| formula | symmetry | functional | magnetic moment per formula unit [μB] |
|---|---|---|---|
| YScS$_3$ | Pnma | DFT (r2SCAN) | 0.00 |